At the r2SCAN level, L12 ScAl₃ shows an electron-phonon resistivity at 300 K of 6.2 micro-ohm cm.
According to r²SCAN+rVV10, a ZnS(110) (F4̄3m)/InAs(110) (F4̄3m) stack has a work of interfacial separation of 0.35 J/m2, a shortest interfacial contact distance of 2.33 angstrom and an interface dipole of 0.22 eV.
According to r2SCAN, tetragonal SrRhAgAs (P4/nmm) has an average Bader charge of Sr of 1.36 e, an average Bader charge of Rh of -0.30 e, an average Bader charge of Ag of -0.47 e and an average Bader charge of As of -0.59 e.
At the HSE06 level, orthorhombic CaAgScTe₃ (Cmcm) shows a computed min. direct gap of 1.24 eV, a bandgap calculated with spin–orbit coupling (SOC) of 0.78 eV and a computed smallest same-k valence-to-conduction gap with SOC of 0.99 eV.